DFT results

BaV<sub>5</sub>O<sub>8</sub> (#83) (same cell size and shape as BaNb<sub>5</sub>O<sub>8</sub>) was studied in PBEsol+DMFT, where its Sommerfeld coefficient γ equals 28.85 mJ/(mol K²). Within r2SCAN meta-GGA, Au8Al (I4/mmm) is found to have an energy above the ground-state hull of 28 meV per atom, a cohesive energy of the solid of 3.53 eV atom⁻¹, a total density of states (TDOS) at E<sub>F</sub> of 0.29 per eV per atom, a band-structure Sommerfeld coefficient γ<sub>band</sub> of 6.12 mJ/(mol K²), a density of 17.18 g/cm^3 and a formation energy with SOC of -0.096 eV atom⁻¹.